First-principles data

DFT (r2SCAN) run on Cu3Au3Zn intermetallic [P63/m, no. 176] finished: mean Bader basin volume (Cu) = 11.4 Å³, mean Bader basin volume (Au) = 18.6 Å³, mean Bader basin volume (Zn) = 11.1 Å³
DFT (r2SCAN) run on MgPd9Te2 (magnesium palladium telluride) [P4/mmm, no. 123] finished: mean interband ε2 from 800 to 2500 nm = 43
DFT (r2SCAN) run on GeMg4O5 [I4/mmm, no. 139] finished: refractive index at 589 nm = 2.205, refractive index at 193 nm = 2.243, extinction coefficient at 193 nm = 0.668
HSE06+SOC run on Sr2TiO3F2 [P4/nmm, no. 129], conduction electrons finished: Seebeck coefficient at 900 K (doping 1e+18 per cm³) = -643 μV/K, Seebeck coefficient at 900 K (doping 1e+19 per cm³) = -445 μV/K, Seebeck coefficient at 900 K (doping 1e+20 per cm³) = -247 μV/K, Seebeck coefficient at 900 K (doping 1e+21 per cm³) = -66 μV/K